Calculated properties

formula & symmetry & theory & remark & result \\
\hline
tetragonal Mn$_4$Ta$_5$Ti & P4/mmm & r2SCAN & - & ΔE$_{hull}$ 24 meV atom⁻¹; cohesive energy E$_c$ 5.82 eV atom⁻¹; electronic density of states at the Fermi level N(E$_F$) 0.40 per eV per atom; γ$_{band}$ 9.5 mJ/(mol K²); mass density 13.19 g/cm3; SOC-corrected formation energy -0.101 eV atom⁻¹ \\
SbTe3 & Pmmm & r2SCAN+rVV10 & - & ΔE$_{hull}$ 112 meV atom⁻¹; cohesive energy E$_c$ 2.55 eV atom⁻¹; electronic density of states at the Fermi level N(E$_F$) 0.56 per eV per atom; γ$_{band}$ 5.28 mJ/(mol K²); mass density 6.68 g/cm3; SOC-corrected formation energy 0.028 eV atom⁻¹ \\
rhombohedral Pt$_4$Ho$_3$ & R$\bar{3}$ & r2SCAN & 4f levels left out & ΔE$_{hull}$ 0.0 meV atom⁻¹; electronic density of states at the Fermi level N(E$_F$) 0.33 per eV per atom; γ$_{band}$ 5.39 mJ/(mol K²); mass density 15.13 g/cm3; SOC-corrected formation energy -1.340 eV atom⁻¹ \\
tetragonal GaZrSc$_2$N & P4/mmm & r2SCAN & - & ΔE$_{hull}$ 67 meV atom⁻¹; cohesive energy E$_c$ 5.46 eV atom⁻¹; electronic density of states at the Fermi level N(E$_F$) 0.46 per eV per atom; γ$_{band}$ 5.35 mJ/(mol K²); mass density 5.22 g/cm3 \\
hexagonal PdNiSr$_2$P$_2$ & P$\bar{6}$m2 & r2SCAN & - & ΔE$_{hull}$ 49 meV atom⁻¹; cohesive energy E$_c$ 4.20 eV atom⁻¹; electronic density of states at the Fermi level N(E$_F$) 0.56 per eV per atom; γ$_{band}$ 7.86 mJ/(mol K²); mass density 5.29 g/cm3 \\
tetragonal Ga$_{16}$Pt$_3$La$_4$ & P4/mmm & r2SCAN & - & ΔE$_{hull}$ 67 meV atom⁻¹; cohesive energy E$_c$ 4.09 eV atom⁻¹; electronic density of states at the Fermi level N(E$_F$) 0.27 per eV per atom; γ$_{band}$ 14.7 mJ/(mol K²); mass density 8.28 g/cm3; SOC-corrected formation energy -0.687 eV atom⁻¹ \\
Co2Al & P-3m1 & r2SCAN & - & ΔE$_{hull}$ 36 meV atom⁻¹; cohesive energy E$_c$ 4.67 eV atom⁻¹; electronic density of states at the Fermi level N(E$_F$) 0.43 per eV per atom; γ$_{band}$ 3.06 mJ/(mol K²); mass density 7.00 g/cm3 \\
PtRh5Te8 & F-43m & r2SCAN & - & ΔE$_{hull}$ 9 meV atom⁻¹; cohesive energy E$_c$ 4.08 eV atom⁻¹; electronic density of states at the Fermi level N(E$_F$) 0.50 per eV per atom; γ$_{band}$ 16.5 mJ/(mol K²); mass density 8.61 g/cm3; SOC-corrected formation energy -0.414 eV atom⁻¹ \\
Y4CSe2S & P2/m & r2SCAN & - & ΔE$_{hull}$ 1 meV atom⁻¹; cohesive energy E$_c$ 5.83 eV atom⁻¹; electronic density of states at the Fermi level N(E$_F$) 0.29 per eV per atom; γ$_{band}$ 5.52 mJ/(mol K²); mass density 5.40 g/cm3 \\
hexagonal Bi$_2$Zr$_6$P & P$\bar{6}$2m & r2SCAN & - & ΔE$_{hull}$ 0.0 meV atom⁻¹; cohesive energy E$_c$ 5.38 eV atom⁻¹; electronic density of states at the Fermi level N(E$_F$) 0.71 per eV per atom; γ$_{band}$ 15.12 mJ/(mol K²); mass density 8.31 g/cm3; SOC-corrected formation energy -0.681 eV atom⁻¹ \\
orthorhombic PdNiNb & Pmmn & r2SCAN & - & ΔE$_{hull}$ 43 meV atom⁻¹; cohesive energy E$_c$ 5.37 eV atom⁻¹; electronic density of states at the Fermi level N(E$_F$) 0.62 per eV per atom; γ$_{band}$ 4.38 mJ/(mol K²); mass density 10 g/cm3 \\
orthorhombic AuNi$_2$Sr$_2$ & Immm & r2SCAN & - & ΔE$_{hull}$ 142 meV atom⁻¹; cohesive energy E$_c$ 3.48 eV atom⁻¹; electronic density of states at the Fermi level N(E$_F$) 0.49 per eV per atom; γ$_{band}$ 5.80 mJ/(mol K²); mass density 7.49 g/cm3; SOC-corrected formation energy -0.225 eV atom⁻¹ \\
hexagonal InZn$_6$Ag$_6$ & P6/mmm & r2SCAN & - & ΔE$_{hull}$ 31 meV atom⁻¹; cohesive energy E$_c$ 2.21 eV atom⁻¹; electronic density of states at the Fermi level N(E$_F$) 0.23 per eV per atom; γ$_{band}$ 7.0 mJ/(mol K²); mass density 8.96 g/cm3 \\
tetragonal WTi & I4/mmm & r2SCAN & - & ΔE$_{hull}$ 75 meV atom⁻¹; cohesive energy E$_c$ 6.30 eV atom⁻¹; electronic density of states at the Fermi level N(E$_F$) 1.32 per eV per atom; γ$_{band}$ 6.24 mJ/(mol K²); mass density 11.92 g/cm3; SOC-corrected formation energy 0.029 eV atom⁻¹ \\
tetragonal AuAgLaSi$_2$ & I$\bar{4}$m2 & r2SCAN & - & ΔE$_{hull}$ 0.0 meV atom⁻¹; cohesive energy E$_c$ 4.52 eV atom⁻¹; electronic density of states at the Fermi level N(E$_F$) 0.25 per eV per atom; γ$_{band}$ 3.00 mJ/(mol K²); mass density 8.47 g/cm3; SOC-corrected formation energy -0.618 eV atom⁻¹ \\
Zr4Au2In5 & P2/m & r2SCAN & - & ΔE$_{hull}$ 55 meV atom⁻¹; cohesive energy E$_c$ 4.25 eV atom⁻¹; electronic density of states at the Fermi level N(E$_F$) 0.50 per eV per atom; γ$_{band}$ 13.0 mJ/(mol K²); mass density 9.42 g/cm3; SOC-corrected formation energy -0.488 eV atom⁻¹ \\
YNi2In & P63/mmc & r2SCAN & - & ΔE$_{hull}$ 69 meV atom⁻¹; cohesive energy E$_c$ 4.35 eV atom⁻¹; electronic density of states at the Fermi level N(E$_F$) 0.68 per eV per atom; γ$_{band}$ 6.40 mJ/(mol K²); mass density 7.57 g/cm3 \\
orthorhombic IrRh$_2$Fe$_2$Y$_2$B$_4$ & Fmmm & r2SCAN & - & ΔE$_{hull}$ 65 meV atom⁻¹; cohesive energy E$_c$ 6.08 eV atom⁻¹; electronic density of states at the Fermi level N(E$_F$) 0.38 per eV per atom; γ$_{band}$ 9.8 mJ/(mol K²); mass density 8.74 g/cm3; SOC-corrected formation energy -0.595 eV atom⁻¹ \\
trigonal Ag$_2$Mg$_7$ & P$\bar{3}$m1 & r2SCAN & - & ΔE$_{hull}$ 41 meV atom⁻¹; cohesive energy E$_c$ 2.05 eV atom⁻¹; electronic density of states at the Fermi level N(E$_F$) 0.29 per eV per atom; γ$_{band}$ 6.21 mJ/(mol K²); mass density 3.53 g/cm3 \\
hexagonal Ag$_2$Th & P6/mmm & r2SCAN & - & ΔE$_{hull}$ 0.0 meV atom⁻¹; cohesive energy E$_c$ 4.05 eV atom⁻¹; electronic density of states at the Fermi level N(E$_F$) 0.46 per eV per atom; γ$_{band}$ 3.24 mJ/(mol K²); mass density 10.83 g/cm3; SOC-corrected formation energy -0.156 eV atom⁻¹ \\
Fe3IrP2 & Pmc21 & r2SCAN & - & ΔE$_{hull}$ 129 meV atom⁻¹; cohesive energy E$_c$ 4.95 eV atom⁻¹; electronic density of states at the Fermi level N(E$_F$) 0.21 per eV per atom; γ$_{band}$ 3.00 mJ/(mol K²); mass density 10.14 g/cm3; SOC-corrected formation energy -0.295 eV atom⁻¹ \\
monoclinic NbHf$_5$C$_5$ & C2/m & r2SCAN & - & ΔE$_{hull}$ 75 meV atom⁻¹; cohesive energy E$_c$ 7.86 eV atom⁻¹; electronic density of states at the Fermi level N(E$_F$) 0.26 per eV per atom; γ$_{band}$ 6.8 mJ/(mol K²); mass density 11.87 g/cm3; SOC-corrected formation energy -0.923 eV atom⁻¹ \\
MgFeGe4 & I4/mcm & r2SCAN & - & ΔE$_{hull}$ 192 meV atom⁻¹; cohesive energy E$_c$ 3.56 eV atom⁻¹; electronic density of states at the Fermi level N(E$_F$) 0.19 per eV per atom; γ$_{band}$ 2.64 mJ/(mol K²); mass density 6.24 g/cm3 \\
rhombohedral Ni$_{17}$S$_{18}$ & R$\bar{3}$m & r2SCAN & - & ΔE$_{hull}$ 22 meV atom⁻¹; cohesive energy E$_c$ 4.24 eV atom⁻¹; electronic density of states at the Fermi level N(E$_F$) 0.35 per eV per atom; γ$_{band}$ 28.7 mJ/(mol K²); mass density 5.27 g/cm3 \\
Ti4Ni15Al & P4/mmm & r2SCAN & - & ΔE$_{hull}$ 2 meV atom⁻¹; cohesive energy E$_c$ 5.07 eV atom⁻¹; electronic density of states at the Fermi level N(E$_F$) 0.26 per eV per atom; γ$_{band}$ 12.0 mJ/(mol K²); mass density 8.08 g/cm3 \\
hexagonal Sn$_3$Mg$_6$Ba$_2$ & P$\bar{6}$2m & r2SCAN & - & ΔE$_{hull}$ 28 meV atom⁻¹; cohesive energy E$_c$ 2.62 eV atom⁻¹; electronic density of states at the Fermi level N(E$_F$) 0.34 per eV per atom; γ$_{band}$ 8.7 mJ/(mol K²); mass density 3.94 g/cm3; SOC-corrected formation energy -0.429 eV atom⁻¹ \\
HfZr5Al3 & P63/mcm & r2SCAN & - & ΔE$_{hull}$ 25 meV atom⁻¹; cohesive energy E$_c$ 5.44 eV atom⁻¹; electronic density of states at the Fermi level N(E$_F$) 0.80 per eV per atom; γ$_{band}$ 16.92 mJ/(mol K²); mass density 6.46 g/cm3; SOC-corrected formation energy -0.378 eV atom⁻¹ \\
monoclinic ScY$_3$La$_2$Te$_6$ & C2/m & r2SCAN+rVV10 & - & ΔE$_{hull}$ 46 meV atom⁻¹; cohesive energy E$_c$ 4.98 eV atom⁻¹; electronic density of states at the Fermi level N(E$_F$) 0.65 per eV per atom; γ$_{band}$ 18.4 mJ/(mol K²); mass density 6.27 g/cm3; SOC-corrected formation energy -1.576 eV atom⁻¹ \\
orthorhombic AgPd$_3$ & Cmmm & r2SCAN & - & ΔE$_{hull}$ 5 meV atom⁻¹; cohesive energy E$_c$ 3.83 eV atom⁻¹; electronic density of states at the Fermi level N(E$_F$) 0.98 per eV per atom; γ$_{band}$ 9.24 mJ/(mol K²); mass density 11.48 g/cm3 \\
CoAuZn6 & P4/mmm & r2SCAN & - & ΔE$_{hull}$ 65 meV atom⁻¹; cohesive energy E$_c$ 2.18 eV atom⁻¹; electronic density of states at the Fermi level N(E$_F$) 0.24 per eV per atom; γ$_{band}$ 4.48 mJ/(mol K²); mass density 9.74 g/cm3; SOC-corrected formation energy -0.063 eV atom⁻¹ \\
monoclinic BaK$_2$Rb$_3$Br$_6$ & C2/m & r2SCAN+rVV10 & - & ΔE$_{hull}$ 57 meV atom⁻¹; cohesive energy E$_c$ 3.20 eV atom⁻¹; electronic density of states at the Fermi level N(E$_F$) 0.30 per eV per atom; γ$_{band}$ 8.4 mJ/(mol K²); mass density 3.43 g/cm3 \\
orthorhombic GaZn$_2$ZrHf & Amm2 & r2SCAN & - & ΔE$_{hull}$ 72 meV atom⁻¹; cohesive energy E$_c$ 3.96 eV atom⁻¹; electronic density of states at the Fermi level N(E$_F$) 0.40 per eV per atom; γ$_{band}$ 4.75 mJ/(mol K²); mass density 9.03 g/cm3; SOC-corrected formation energy -0.394 eV atom⁻¹ \\